DFT results

Within AMSET without the carriers' screening of phonons (r2SCAN's bands fitted to HSE06's, with spin-orbit coupling), ordered Mg0.5Hg0.25Cd0.25Se (I-42m) is found to have a POP share of the total hole scattering rate at 600 K (pure crystal) of 96 %, a p-type power factor anisotropy at 600 K (AMSET, best-axis peak over worst-axis value at the same doping) of 1.5, a maximum p-type power factor along the best axis at 600 K from AMSET of 7.9 μW/(cm K²), an electrical conductivity σ computed with AMSET for 10¹⁹ cm⁻³ hole doping at 600 K of 8 S/cm and a μp from AMSET at 600 K and 10¹⁹ holes/cm³ of 5 cm2/V·s. RbLiTe (P4/nmm) was studied in AMSET without the carriers' screening of phonons (r2SCAN's bands fitted to HSE06's, with spin-orbit coupling), where its POP share of the total hole scattering rate at 600 K (pure crystal) equals 98 %, its p-type power factor anisotropy at 600 K (AMSET, best-axis peak over worst-axis value at the same doping) equals 19.1, its maximum p-type power factor along the best axis at 600 K from AMSET equals 2.5 μW/(cm K²), its electrical conductivity σ computed with AMSET for 10¹⁹ cm⁻³ hole doping at 600 K equals 6 S/cm and its μp from AMSET at 600 K and 10¹⁹ holes/cm³ equals 4 cm2/V·s. Within AMSET without the carriers' screening of phonons (r2SCAN's bands fitted to HSE06's, with spin-orbit coupling), Nowotny–Juza LiZnAs is found to have a POP share of the total hole scattering rate at 600 K (pure crystal) of 93 %, a p-type power factor anisotropy at 600 K (AMSET, best-axis peak over worst-axis value at the same doping) of 1.0, a maximum p-type power factor along the best axis at 600 K from AMSET of 25.2 μW/(cm K²), an electrical conductivity σ computed with AMSET for 10¹⁹ cm⁻³ hole doping at 600 K of 66 S/cm and a μp from AMSET at 600 K and 10¹⁹ holes/cm³ of 41 cm2/V·s.